Calculated properties

OFR2 run on AgLa2Si3 (space group No. 187) finished: DOS within ~0.4 eV of E_F = 0.524 states/eV per atom
PBEsol run on monoclinic cobalt monogermanide finished: DOS within ~0.4 eV of E_F = 0.681 states/eV per atom